Ga<sub>2</sub>SeS in R3m, no. 160 by PET-OMAD-S (machine-learned potential) -> unit cell volume (hexagonal axes) 235.8 Å³, number of formula units Z 3
FeIrSi8 in Cmmm by BEEF-vdW -> unit cell volume 302.4 Å³, number of atoms in the cell 20
TiVO4 in I-4m2 by PBE -> volume of the conventional unit cell (12 atoms) 136.2 Å³, volume per atom 11.35 Å³
BC8 Sn by PET-OMat-S (machine-learned potential) -> cell volume V (16 atoms) 526.5 Å³